## hexagonal magnesium rhodium silicide (MgRh₆Si₄) in P6̄m2, no. 187
r2SCAN results
volume of the conventional unit cell (Z = 1): 154.2 Å³

## Sr6Cu2AuBi3 in Immm
PET-MAD-S 1.6 (machine-learned potential) results
volume of the conventional unit cell (Z = 2): 760.1 Å³

## hexagonal Ti₂PS in P6₃/mmc, no. 194
PBE results
volume of the conventional unit cell: 122.6 Å³
number of formula units Z: 2
volume per atom: 15.33 Å³

## monoclinic SbAsO₃ in P2₁/c, no. 14
PBE results
volume of the conventional unit cell (Z = 4): 417.6 Å³

## trigonal Ni₃Au₂CuSn₆ intermetallic in P3̄1m, no. 162
PBEsol results
volume of the conventional unit cell: 224.2 Å³
number of atoms in the cell: 12

## Fe5Al3 in Immm
PET-OMat-S (machine-learned potential) results
volume of the conventional unit cell: 185.9 Å³
number of formula units Z: 2

## Ca2CdBr6 in C2/m
SevenNet-l3i5+D3(BJ) (machine-learned potential) results
volume of the conventional unit cell: 558.6 Å³
number of formula units Z: 2
volume per atom: 31.03 Å³

## trigonal samarium gallium hafnium oxide (Sm₃Ga₅HfO₁₄) in P3, no. 143
r2SCAN results
volume of the conventional unit cell: 292.3 Å³
number of formula units Z: 1
volume per atom: 12.71 Å³

## cubic lanthanum oxide (La₄O) in Pm3̄m, no. 221
r²SCAN+D4 results
volume of the conventional unit cell (Z = 1): 139.0 Å³

## triclinic SrCaAg intermetallic in P1̄, no. 2
r2SCAN results
volume of the conventional unit cell (Z = 2): 213.4 Å³

## RbCsPb2As2 in C2/m
r2SCAN results
volume of the conventional unit cell: 438.6 Å³
number of formula units Z: 2

## PH2Cl in P21
r²SCAN+D4 results
volume of the conventional unit cell: 135.9 Å³
number of formula units Z: 2
volume per atom: 16.99 Å³

## cubic potassium fluoride (KF) in Fm3̄m, no. 225
optB88-vdW results
volume of the conventional unit cell (8 atoms): 150.8 Å³

## tetragonal LiBS₂ in I4̄2d, no. 122
PBEsol results
volume of the conventional unit cell (16 atoms): 231.5 Å³
volume per atom: 14.47 Å³

## monoclinic YSeS in Cm, no. 8
MACE-MPA-0 (machine-learned potential) results
volume of the conventional unit cell (12 atoms): 303.4 Å³

## tetragonal Sr₂STe in P4/mmm, no. 123
r2SCAN results
volume of the conventional unit cell (4 atoms): 132.1 Å³

## 2H-Ge
revPBE results
volume of the conventional unit cell: 98.42 Å³
number of atoms in the cell: 4

## monoclinic SnPb₂S₂I₂ in C2/m, no. 12
HSE06 results
volume of the conventional unit cell: 490.9 Å³
number of formula units Z: 2

## orthorhombic Lu₂W₃O₁₂
r2SCAN results
volume of the conventional unit cell: 1374 Å³
number of atoms in the cell: 68

## orthorhombic barium indium selenide (Ba₂In₂Se₅) in Pbca, no. 61
LAK results
volume of the conventional unit cell (72 atoms): 2377 Å³

## 1T-HfSe₂
LDA results
volume of the conventional unit cell: 69.94 Å³
number of formula units Z: 1

## trigonal CuSbS₂ in P3m1, no. 156
PBEsol results
volume of the conventional unit cell: 85.70 Å³
number of formula units Z: 1

## triclinic C₂₈H₁₄F₂N₄ in P1̄, no. 2
r²SCAN+D3(BJ) results
volume of the conventional unit cell (48 atoms): 505.1 Å³

## orthorhombic Ba₂GeTcO₆ in Cmmm, no. 65
r²SCAN+rVV10 results
volume of the conventional unit cell: 498.4 Å³
number of formula units Z: 4
volume per atom: 12.46 Å³